Computed values

When zinc-blende MgSe [F-43m] is calculated with DFT (r2SCAN), the unit-cell volume (Z = 4) is 209.4 Å³ and the volume per atom is 26.18 Å³. When Co2Ni [P-3m1] is calculated with MEAM (force field), the unit-cell volume (Z = 1) is 33.01 Å³ and the volume per atom is 11.00 Å³. When Mg2Sb2Se3SI2 [Cm] is calculated with DFT-LDA, the unit-cell volume is 506.3 Å³, the number of atoms in the cell is 20 and the volume per atom is 25.32 Å³. We ran r2SCAN+U on SrCo(AsO4)(OH) [P212121] and found that its unit-cell volume is 425.2 Å³, its number of formula units Z is 4 and its volume per atom is 11.81 Å³. We ran DFT (r2SCAN) on Na2LiTl2 [I4/mmm] and found that its unit-cell volume is 263.4 Å³ and its number of atoms in the cell is 10. We ran DFT (r2SCAN) on inverse spinel magnesium orthostannate [Imma, no. 74] and found that its unit-cell volume (28 atoms) is 323.1 Å³. We ran r2SCAN+rVV10 on KNbTe$_2$ [R3m, no. 160] and found that its unit-cell volume (hexagonal axes, 12 atoms) is 334.6 Å³. We ran r2SCAN+U+rVV10 on TlCrCl$_3$ [Pnma, no. 62] and found that its unit-cell volume (20 atoms) is 486.6 Å³. When SrMgGa$_3$ [I$\bar{4}$m2, no. 119] is calculated with DFT (r2SCAN), the unit-cell volume is 220.1 Å³ and the number of formula units Z is 2. When Nb$_2$S [C2/m, no. 12] is calculated with DFT (PBEsol), the unit-cell volume (Z = 8) is 411.1 Å³ and the volume per atom is 17.13 Å³. When PuTiF$_6$ [P$\bar{1}$, no. 2] is calculated with r2SCAN+U, the unit-cell volume (8 atoms) is 128.6 Å³ and the volume per atom is 16.07 Å³. When NbIn$_3$N$_4$ [Pm$\bar{3}$m, no. 221] is calculated with DFT (PBEsol), the unit-cell volume is 97.96 Å³, the number of formula units Z is 1 and the volume per atom is 12.25 Å³. We ran r2SCAN+rVV10 on Nb$_3$Se$_4$ [P6$_3$/m, no. 176] and found that its unit-cell volume (14 atoms) is 303.7 Å³ and its volume per atom is 21.69 Å³. We ran DFT (r2SCAN) on K$_7$Nb$_8$O$_{24}$ [Pm$\bar{3}$m, no. 221] and found that its unit-cell volume (39 atoms) is 507.4 Å³ and its volume per atom is 13.01 Å³. When Ti2SnSi3 [C2221] is calculated with DFT (r2SCAN), the unit-cell volume (24 atoms) is 378.2 Å³ and the volume per atom is 15.76 Å³. When pseudo-hollandite TlCr$_5$Se$_8$ is calculated with DFT (PBEsol), the unit-cell volume is 548.0 Å³ and the number of formula units Z is 2. When ScYAlN$_3$ [P3m1, no. 156] is calculated with PET-OMAD-S (machine-learned potential), the unit-cell volume is 67.25 Å³, the number of atoms in the cell is 6 and the volume per atom is 11.21 Å³. When KMgCoCl$_6$ [P312, no. 149] is calculated with r2SCAN+U+rVV10, the unit-cell volume (Z = 1) is 224.7 Å³ and the volume per atom is 24.97 Å³. We ran PET-OMAD-S (machine-learned potential) on YSc2Hf3C5N [P1] and found that its unit-cell volume is 152.0 Å³, its number of atoms in the cell is 12 and its volume per atom is 12.67 Å³. When palladium [Fm$\bar{3}$m, no. 225] is calculated with GFN1-xTB (tight binding), the unit-cell volume is 63.37 Å³ and the number of atoms in the cell is 4. We ran r2SCAN+D3(BJ) on methane [I$\bar{4}$3m, no. 217] (remark: doubtful: two programs disagree under rVV10) and found that its unit-cell volume (Z = 2) is 92.07 Å³. When Sn$_3$GeO$_8$ [P2, no. 3] is calculated with MACE-MPA-0 (machine-learned potential), the unit-cell volume is 139.1 Å³ and the number of formula units Z is 1. When Ge$_2$SnSSe$_2$ [C2, no. 5] is calculated with DFT (PBEsol) (remark: doubtful: it relaxed to a cell whose proportions differ from the given one's by over 8%), the unit-cell volume (Z = 2) is 271.2 Å³. We ran GFN1-xTB (tight binding) on Al$_4$PAs$_3$ [R3m, no. 160] and found that its unit-cell volume (hexagonal axes) is 517.5 Å³ and its number of formula units Z is 3. We ran DFT (PBEsol) on In2GaAs3 [I-4m2] and found that its unit-cell volume (12 atoms) is 316.1 Å³. We ran hybrid DFT (HSE06) on BaSn3O4 [P-62c] and found that its unit-cell volume (Z = 2) is 312.7 Å³. We ran WC on L10 NiCu and found that its unit-cell volume (Z = 1) is 21.59 Å³. We ran hybrid DFT (HSE06) on Zn$_2$GeSiAs$_4$ [Pc, no. 7] and found that its unit-cell volume is 355.8 Å³, its number of formula units Z is 2 and its volume per atom is 22.24 Å³. We ran DFT (PBEsol) on TiMo$_5$PtAl [Pmm2, no. 25] and found that its unit-cell volume is 121.0 Å³ and its number of atoms in the cell is 8. When Hg$_5$Se$_3$Te$_2$ [R3m, no. 160] is calculated with r2SCAN+SOC, the unit-cell volume (hexagonal axes) is 946.6 Å³, the number of formula units Z is 3 and the volume per atom is 31.55 Å³. When K$_2$TeCl$_4$I$_2$ [I4/m, no. 87] is calculated with sX-LDA, the unit-cell volume is 562.8 Å³, the number of formula units Z is 2 and the volume per atom is 31.27 Å³. When BaCu$_2$BiSb [Pmmn, no. 59] is calculated with DFT (PBEsol), the unit-cell volume (10 atoms) is 237.5 Å³ and the volume per atom is 23.75 Å³.